First-principles data

Compound & Symmetry & Method & Density of states at the Fermi level [per eV per atom] \\
\hline
Ga$_5$AgRh$_4$ & P4/mmm, #123 & DFT (r2SCAN) & 0.33 \\
Y3GeS2 & P-3m1 & DFT (r2SCAN) & 0.29 \\
YScGe & P-62m & DFT (r2SCAN) & 0.36 \\
SnInSb$_2$ & R$\bar{3}$m, #166 & r²SCAN+rVV10 & 0.53 \\
Ga$_3$Co$_2$Y & Cmcm, #63 & DFT (r2SCAN) & 0.52 \\
LaY2Pt & Pnma & DFT (r2SCAN) & 0.80 \\
Ru$_3$FeO$_6$ & Cmmm, #65 & r²SCAN+U & 0.35 \\
IrRuMnSi & F$\bar{4}$3m, #216 & DFT (r2SCAN) & 0.36 \\
Ag$_2$SrBaO$_4$ & I4/mmm, #139 & DFT (r2SCAN) & 0.15 \\
Zr$_2$ScB$_6$ & P6/mmm, #191 & DFT (r2SCAN) & 0.17 \\
Rh$_2$ZrLa & P4/mmm, #123 & DFT (r2SCAN) & 0.71 \\
Ba3Au4Sn2 & C2/m & DFT (r2SCAN) & 0.63 \\
HfPt6Sn & P4/mmm & DFT (r2SCAN) & 0.23 \\
ordered Mg$_{2.5}$Zn$_{0.5}$Al & Cmcm, #63 & DFT (r2SCAN) & 0.39 \\
WNb$_5$Ta$_6$ & Immm, #71 & DFT (r2SCAN) & 1.22 \\
InAg$_7$Mg$_2$Sb$_2$ & Cmmm, #65 & DFT (r2SCAN) & 0.20 \\
ReTc2N & P-6m2 & DFT (r2SCAN) & 0.44 \\
AlGaAg & I4mm, #107 & DFT (r2SCAN) & 0.36 \\
Sn$_2$Pd$_8$Hf & C2/m, #12 & DFT (r2SCAN) & 0.45 \\
RhRuMnTi & F$\bar{4}$3m, #216 & DFT (r2SCAN) & 0.86 \\
Ga$_4$Au$_3$ScLa$_2$ & P$\bar{4}$m2, #115 & DFT (r2SCAN) & 0.53 \\
VNi$_2$AgSe$_4$ & P$\bar{4}$2m, #111 & DFT (r2SCAN) & 0.43 \\
V$_4$TiSi$_3$ & I4/mcm, #140 & DFT (r2SCAN) & 0.69 \\
Fe$_2$SiP & Pmc2$_1$, #26 & DFT (r2SCAN) & 0.42 \\
Sr3NiAs2 & Pnma & r²SCAN+rVV10 & 0.077 \\
InPdRh$_2$Sc$_4$ & R$\bar{3}$m, #166 & DFT (r2SCAN) & 0.54 \\
In$_4$Pt$_4$Mg$_3$ & Immm, #71 & DFT (r2SCAN) & 0.36 \\
ZnGa6Al2 & P-6m2 & DFT (r2SCAN) & 0.39 \\
Nb$_2$YbLiO$_6$F & I$\bar{4}$m2, #119 & DFT (r2SCAN) & 0.51 \\
Ga$_2$CuIr$_2$NiTi$_2$ & P$\bar{4}$m2, #115 & DFT (r2SCAN) & 0.43 \\
Mg4TiNb3N8 & R-3m & DFT (r2SCAN) & 0.27 \\
Ir$_3$Ti$_2$Sc & P4/mmm, #123 & DFT (r2SCAN) & 0.66 \\